Simulation summary

antifluorite Rb2Te (space group Fm-3m) by PBE => D_calc 3.11 g/cm3, formation energy with respect to competing phases -163 meV/atom, energy of cohesion 2.33 eV atom⁻¹; vs observed: Rb2Te (phase not stated): density 3.62 g/cm³ (pycnometric)